First-principles data

MnNi2Ge2 (space group Cmcm) / DFT-LDA (remark: doubtful: a label or description may not fit the structure that was computed) / unit cell volume (20 atoms): 254.0 Å³
GeSb2O6 (space group P312) / r²SCAN+rVV10 / unit cell volume (Z = 1): 110.2 Å³ / volume per atom: 12.24 Å³
fcc copper / r²SCAN / unit cell volume (4 atoms): 46.02 Å³ / volume per atom: 11.51 Å³
InGa7P8 (space group P3m1) / PET-MAD-S 1.6+D3(BJ) (machine-learned potential) / unit cell volume: 329.6 Å³ / number of formula units Z: 1
L10 VIr (space group P4/mmm) / PET-OMat-S (machine-learned potential) / unit cell volume: 27.81 Å³ / number of formula units Z: 1 / volume per atom: 13.91 Å³
anti-CdCl2-type Cs2O (space group R-3m) / GGA-PBEsol / unit cell volume (hexagonal axes, Z = 3): 305.3 Å³ / volume per atom: 33.93 Å³
Li3ScAs2 (space group P-3m1) / HSE / unit cell volume (6 atoms): 95.13 Å³ / volume per atom: 15.85 Å³
TiNbC2 (space group P4/mmm) / r²SCAN / unit cell volume: 42.92 Å³ / number of atoms in the cell: 4
Ru4Rh5 (space group I4/mmm) / r²SCAN / unit cell volume: 245.4 Å³ / number of formula units Z: 2
Cu2Ag (space group P6_3/mmc) / GGA-PBEsol / unit cell volume: 80.81 Å³ / number of formula units Z: 2
YScAs2O8 (space group I-4m2) / GGA-PBEsol / unit cell volume (24 atoms): 294.9 Å³ / volume per atom: 12.29 Å³
Cr4TiTe8 (space group P-3m1) / r²SCAN+rVV10 / unit cell volume (Z = 1): 329.9 Å³
AcHfN2 (space group R-3m) / r²SCAN / unit cell volume (hexagonal axes, Z = 3): 182.5 Å³
Zr4N4AtI3 (space group Amm2) / rev-vdW-DF2 / unit cell volume (24 atoms): 589.4 Å³
HfZr2In9 (space group Fmmm) / PET-OMat-S (machine-learned potential) / unit cell volume (Z = 4): 1096 Å³ / volume per atom: 22.83 Å³
CuAgCdGeTe4 (space group I-4) / GGA-PBEsol / unit cell volume (Z = 2): 472.1 Å³
ordered BaZr0.5Ti0.5O3 (space group P4/mmm) / PET-OMat-S (machine-learned potential) / unit cell volume: 141.9 Å³ / number of atoms in the cell: 10
Mg2Cd3SiO4(PO4)2 (space group I4_1/acd) / r²SCAN+rVV10 / unit cell volume (160 atoms): 1707 Å³ / volume per atom: 10.67 Å³
HfV2C (space group Cmmm) / MACE-MPA-0 (machine-learned potential) / unit cell volume (8 atoms): 111.2 Å³
La3Lu4YO12 (space group Pm) / r²SCAN / unit cell volume: 286.8 Å³ / number of atoms in the cell: 20
ScZr8 (space group I4/mmm) / r²SCAN / unit cell volume (18 atoms): 421.0 Å³
Ba2Cu3CoS4 (space group C222) / GGA-PBEsol / unit cell volume: 360.8 Å³ / number of formula units Z: 2 / volume per atom: 18.04 Å³
K3MoN3 (space group Cmcm) / r²SCAN / unit cell volume: 551.9 Å³ / number of atoms in the cell: 28
MgCoO2 (space group Cm) / rigid-ion Morse (force field) / unit cell volume: 96.18 Å³ / number of atoms in the cell: 8 / volume per atom: 12.02 Å³
Cr3Pd4 (space group I4/mmm) / PET-OMat-S (machine-learned potential) / unit cell volume: 193.8 Å³ / number of formula units Z: 2 / volume per atom: 13.84 Å³
LaHfSbO6 (space group P6_322) / r²SCAN / unit cell volume (Z = 2): 260.8 Å³
Cs2KHSe2O8 (space group C2/m) / MACE-MPA-0 (machine-learned potential) / unit cell volume: 546.5 Å³ / number of formula units Z: 2
Ba2Mg3O5 (space group Cmcm) / r²SCAN / unit cell volume: 1156 Å³ / number of atoms in the cell: 80 / volume per atom: 14.45 Å³
4H-silicon carbide / PET-OMat-S (machine-learned potential) / unit cell volume: 83.93 Å³ / number of formula units Z: 4
Ca2SnTiO6 (space group P4/mmm) / rigid-ion Morse (force field) / unit cell volume (10 atoms): 121.9 Å³
CoNiPt (space group P2/m) / r²SCAN / unit cell volume: 74.58 Å³ / number of atoms in the cell: 6
NiAl6 (space group I4/mmm) / GGA-PBE / unit cell volume (14 atoms): 211.8 Å³ / volume per atom: 15.13 Å³